First-principles data

ordered ZnSe0.2Te0.8 [Imm2, #44] / Stillinger-Weber (force field) / volume of the unit cell: 544.0 Å³ / number of atoms in the cell: 20 / volume per atom: 27.20 Å³
ordered Mg0.2Hg0.4Zn0.4Te [R3m, #160] / PBE0-1/3 / unit cell volume (hexagonal axes): 963.1 Å³ / number of atoms in the cell: 30
Sc5Al2N7 [R-3m] / PET-OMat-S (machine-learned potential) / volume of the unit cell (hexagonal axes, Z = 3): 447.3 Å³
Hf2NbO6 [P21/c, #14] / r2SCAN / cell volume (36 atoms): 444.6 Å³